Simulation summary

r²SCAN run on TaPd6In in P4/mmm finished: average Ta Bader charge = 1.65 e, average Pd Bader charge = -0.41 e, average In Bader charge = 0.79 e
r²SCAN run on Zr2RhGa2 in C2/m finished: average Zr Bader charge = 1.48 e, average Rh Bader charge = -1.34 e, average Ga Bader charge = -0.81 e
r²SCAN run on Ti6IrN in P-1 finished: average Ti Bader charge = 0.82 e, average Ir Bader charge = -3.01 e, average N Bader charge = -1.93 e
r2SCAN+rVV10 run on C12H16Cs2N12O16Zn in C2/m finished: average Cs Bader charge = 0.93 e, average Zn Bader charge = 1.39 e, average C Bader charge = 1.96 e, average O Bader charge = -1.26 e, average N Bader charge = -1.34 e, average H Bader charge = 0.58 e
r²SCAN run on Ac2O(CN2)2 in C2/c finished: average Ac Bader charge = 2.29 e, average C Bader charge = 1.66 e, average O Bader charge = -1.45 e, average N Bader charge = -1.62 e
r2SCAN+rVV10 run on YCl3·6H2O in P2/c finished: average Y Bader charge = 2.34 e, average O Bader charge = -1.25 e, average H Bader charge = 0.62 e, average Cl Bader charge = -0.75 e
r²SCAN run on ZrNi3Si2 in P6/mmm finished: average Zr Bader charge = 1.67 e, average Ni Bader charge = -0.59 e, average Si Bader charge = 0.05 e
r²SCAN run on Y8C3NSe3 in R-3m finished: average Y Bader charge = 1.74 e, average C Bader charge = -2.36 e, average N Bader charge = -1.99 e, average Se Bader charge = -1.50 e
r2SCAN+rVV10 run on Sr3La2Pt4Zn2 in P-3m1 finished: average Sr Bader charge = 1.38 e, average La Bader charge = 1.08 e, average Pt Bader charge = -1.61 e, average Zn Bader charge = 0.07 e
r²SCAN run on BaLa(BO3)2 in C2/c finished: average Ba Bader charge = 1.67 e, average La Bader charge = 2.28 e, average B Bader charge = 2.40 e, average O Bader charge = -1.46 e
r2SCAN+rVV10 run on Cs4B9Se9 in P-1 finished: average Cs Bader charge = 0.81 e, average B Bader charge = 0.48 e, average Se Bader charge = -0.84 e
r²SCAN run on Mg3Ni9GeC2 in P-3m1 finished: average Mg Bader charge = 1.60 e, average Ni Bader charge = -0.25 e, average Ge Bader charge = -0.42 e, average C Bader charge = -1.08 e
r²SCAN run on Ni5Ge2 in C2/c finished: average Ni Bader charge = -0.06 e, average Ge Bader charge = 0.16 e
r²SCAN run on La3PdAg2In3 in P-62m finished: average La Bader charge = 1.40 e, average Pd Bader charge = -1.10 e, average Ag Bader charge = -1.09 e, average In Bader charge = -0.30 e
r²SCAN run on LaPd2 in P6/mmm finished: average La Bader charge = 1.63 e, average Pd Bader charge = -0.81 e
r²SCAN run on Ra2Yb(BO3)2 in C2/m finished: average Ra Bader charge = 1.62 e, average Yb Bader charge = 1.68 e, average B Bader charge = 2.38 e, average O Bader charge = -1.61 e
r²SCAN run on NaBaBO3 in C2/m finished: average Na Bader charge = 0.88 e, average Ba Bader charge = 1.59 e, average B Bader charge = 2.37 e, average O Bader charge = -1.61 e
r2SCAN+rVV10 run on CsGd2Ag3Se5 in Cmcm finished: average Cs Bader charge = 0.79 e, average Ag Bader charge = 0.25 e, average Gd Bader charge = 1.85 e, average Se Bader charge = -1.05 e
r²SCAN run on SrPt2Ga2 in I4/mmm finished: average Sr Bader charge = 1.40 e, average Pt Bader charge = -0.92 e, average Ga Bader charge = 0.22 e
r²SCAN run on LaIrGa in Pnma finished: average La Bader charge = 1.43 e, average Ir Bader charge = -1.58 e, average Ga Bader charge = 0.16 e
r2SCAN+rVV10 run on Cs2CeS2Cl2 in I4/mmm finished: average Cs Bader charge = 0.85 e, average Ce Bader charge = 2.01 e, average S Bader charge = -1.08 e, average Cl Bader charge = -0.77 e
r²SCAN run on CePd2Al8 in C2/m finished: average Ce Bader charge = 1.26 e, average Pd Bader charge = -3.41 e, average Al Bader charge = 0.69 e
r2SCAN+rVV10 run on KEuCu2Te4 in P4mm finished: average K Bader charge = 0.79 e, average Eu Bader charge = 1.39 e, average Cu Bader charge = 0.18 e, average Te Bader charge = -0.63 e
r²SCAN run on Ti11PdP8 in Pbam finished: average Ti Bader charge = 1.35 e, average Pd Bader charge = -0.85 e, average P Bader charge = -1.75 e